Simulation summary

Calculations on monoclinic UNa2Te2O10 in C2/m with r2SCAN yield an elastic constant C46 of -0.3 GPa.

Calculations on monoclinic C6H4CuN2O10 in C2/c with r²SCAN+rVV10 yield an elastic constant C44 of 16.3 GPa, an elastic constant C55 of 24.8 GPa, an elastic constant C66 of 8.2 GPa, an elastic constant C15 of 22.6 GPa, an elastic constant C25 of 2.3 GPa and an elastic constant C35 of 9.4 GPa.

With r2SCAN, we obtain for rhombohedral InZr2N in R-3m an elastic constant C11 of 258 GPa, an elastic constant C12 of 63.5 GPa, an elastic constant C13 of 94.1 GPa, an elastic constant C33 of 236 GPa, an elastic constant C44 of 72.5 GPa and an elastic constant C14 of 28.2 GPa.

With r²SCAN+U, we obtain for monoclinic ScNiF5 in C2/c an elastic constant C44 of 40.2 GPa, an elastic constant C55 of 73.6 GPa, an elastic constant C66 of 25.4 GPa, an elastic constant C15 of 72.4 GPa, an elastic constant C25 of -27.2 GPa and an elastic constant C35 of -16.7 GPa.

With r2SCAN, we obtain for LaW2Si2C in P4/mmm an elastic constant C11 of 435 GPa, an elastic constant C12 of 88.9 GPa, an elastic constant C13 of 86.6 GPa, an elastic constant C33 of 307 GPa, an elastic constant C44 of 102 GPa and an elastic constant C66 of 114 GPa.

With r²SCAN+rVV10, we obtain for monoclinic BiSbTe3 in P2/m an elastic constant C44 of 20.0 GPa, an elastic constant C55 of 18.8 GPa, an elastic constant C66 of 26.9 GPa, an elastic constant C15 of 9.5 GPa, an elastic constant C25 of -10.2 GPa and an elastic constant C35 of -0.6 GPa.

With r2SCAN, we obtain for Y2Zn17 in P63/mmc an elastic constant C11 of 181 GPa, an elastic constant C12 of 57.3 GPa, an elastic constant C13 of 47.0 GPa, an elastic constant C33 of 193 GPa and an elastic constant C44 of 57.7 GPa.

Calculations on tetragonal Ga4Zn3CuCa2 in P-4m2 with r2SCAN yield an elastic constant C11 of 113 GPa, an elastic constant C12 of 24.9 GPa, an elastic constant C13 of 57.1 GPa, an elastic constant C33 of 103 GPa, an elastic constant C44 of 31.3 GPa and an elastic constant C66 of 30.8 GPa.

With r2SCAN, we obtain for hexagonal Al9Ru2Ba in P6/mmm an elastic constant C11 of 135 GPa, an elastic constant C12 of 81.1 GPa, an elastic constant C13 of 51.8 GPa, an elastic constant C33 of 124 GPa and an elastic constant C44 of 66.6 GPa.

Calculations on AlSbTe3 in P21/m with r²SCAN+rVV10 (remark: elastically unstable) yield an elastic constant C46 of -0.8 GPa.

With r2SCAN, we obtain for orthorhombic InNi2Tb2 in Cmmm an elastic constant C11 of 117 GPa, an elastic constant C12 of 70.1 GPa, an elastic constant C13 of 75.2 GPa, an elastic constant C22 of 132 GPa, an elastic constant C23 of 55.4 GPa and an elastic constant C33 of 112 GPa.

With r2SCAN, we obtain for orthorhombic Zn8Pd3La3 in Immm an elastic constant C11 of 122 GPa, an elastic constant C12 of 63.5 GPa, an elastic constant C13 of 67.5 GPa, an elastic constant C22 of 109 GPa, an elastic constant C23 of 57.6 GPa and an elastic constant C33 of 122 GPa.